Computed values

- Cu3Sn4 (space group P-3m1): PET-OMat-S (machine-learned potential) unit-cell volume 148.8 Å³, number of atoms in the cell 7